Calculated properties

r2SCAN+rVV10 with HSE06 band edges predicts that Fddd TiSi2(010) on I-42d ZnSnAs2(110) (remark: this method failed a lab check: a barrier's change between two metals on one substrate) has an electron barrier of 0.0528 eV and a hole barrier of 0.591 eV.
r2SCAN+rVV10 with HSE06 band edges gives the cubic TaN(100)/monoclinic Ga2S3(010) contact (remark: this method failed a lab check: a barrier's change between two metals on one substrate) an electron barrier of 1.13 eV and a hole barrier of 1.85 eV.
r2SCAN+rVV10 with HSE06 band edges predicts that the tetragonal Ta2B(101)/orthorhombic CuSbS2(001) contact (remark: this method failed a lab check: a barrier's change between two metals on one substrate) has an electron barrier of 0.59 eV and a hole barrier of 1.05 eV.
r2SCAN+rVV10 with HSE06 band edges predicts that the cubic ZrB12(100)/cubic SrO(100) contact (remark: this method failed a lab check: a barrier's change between two metals on one substrate) has an electron barrier of 0.791 eV and a hole barrier of 3.98 eV.
r2SCAN with HSE06 band edges gives HfIr3 on 6H-SiC(0001) (remark: this method failed its lab check) an electron barrier of 1.11 eV and a hole barrier of 1.80 eV.
r2SCAN with HSE06 band edges predicts that a film of Hf5Si3 on Si(001), with segregated Te (remark: this method failed its lab check) has an electron barrier of 0.27 eV and a hole barrier of 0.85 eV.
r2SCAN with HSE06 band edges gives MoSi2 on GaP(110) (remark: this method failed a lab check: a barrier's change between two contacts on one III–V crystal; this method failed a lab check: a barrier's change between two nitrides or other such compounds on Si or Ge) an electron barrier of 1.13 eV and a hole barrier of 1.11 eV.
r2SCAN+rVV10 with HSE06 band edges gives the hexagonal Ta2AlC(0001)/orthorhombic InGaN2(100) [wurtzite (11-20)] contact (remark: this method failed a lab check: a barrier's change between two metals on one substrate) an electron barrier of -0.27 eV and a hole barrier of 1.87 eV.
r2SCAN with HSE06 band edges gives a film of Be on Si(111) an electron barrier of 0.76 eV and a hole barrier of 0.36 eV. As measured, Be on Si has a Schottky barrier for electrons of 0.75 eV (lightly doped n-type, diode saturation current) and a Schottky barrier for holes of 0.56 eV (p-type).
r2SCAN+rVV10 with HSE06 band edges gives the tetragonal NbAs(101)/hexagonal InGaO3(10-10) contact (remark: this method failed a lab check: a barrier's change between two metals on one substrate) an electron barrier of 0.0798 eV and a hole barrier of 3.22 eV.
r2SCAN with HSE06 band edges predicts that TiPt8 on c-BN(110) (remark: this method failed its lab check) has an electron barrier of 3.33 eV and a hole barrier of 2.45 eV.
r2SCAN with HSE06 band edges predicts that a film of YPt2 on GaP(001) (remark: this method failed its lab check) has an electron barrier of 0.96 eV and a hole barrier of 1.27 eV.
r2SCAN+rVV10 with HSE06 band edges gives Im-3m Cr(111) on I4/mmm Ba4As2O(001) (remark: this method failed a lab check: a barrier's change between two metals on one substrate) an electron barrier of -0.03 eV and a hole barrier of 1.16 eV.
r2SCAN with HSE06 band edges predicts that a film of NbRh on 4H-SiC(000-1) (remark: this method failed its lab check) has an electron barrier of 1.33 eV and a hole barrier of 1.80 eV.
r2SCAN+rVV10 with HSE06 band edges predicts that Co(0001) on top of CaTiO3(001) (orthorhombic perovskite type) has an electron barrier of 0.14 eV.
r2SCAN+rVV10 with HSE06 band edges gives P4/mmm TiAl(101) on Pca21 ZrO2(110), fit 2 (remark: this method failed a lab check: a barrier's change between two metals on one substrate) an electron barrier of 1.20 eV and a hole barrier of 4.30 eV.